tetragonal HgZn2SSe2 in I-4m2
functional: DFT (PBE)
second-order elastic constant C13: 46.45 GPa
second-order elastic constant C33: 75.74 GPa
second-order elastic constant C44: 30.54 GPa
Poisson's ratio (Voigt–Reuss–Hill average): 0.321
aggregate compressional wave velocity VP: 3.810 km s⁻¹
polycrystalline transverse sound velocity: 1.956 km s⁻¹

KN3 in R-3m
functional: r²SCAN+rVV10
ΔEf: -0.20 eV per atom
observed: KN3 (I4/mcm): formation enthalpy = -1.4 kJ/mol (298 K)

rhombohedral Tl2Ca2O3 in R-3m
functional: hybrid DFT (HSE06)
calculated Eg (direct): 2.65 eV
mass per unit volume: 7.00 g/cm3
energy above the convex hull of competing phases: 2 meV/atom

tetragonal IrCuAu2Be2 in P4/mmm
functional: DFT (r2SCAN)
mass per unit volume: 14.49 g/cm3
E_coh per atom: 4.55 eV per atom
density of states at the Fermi level: 0.22 per eV per atom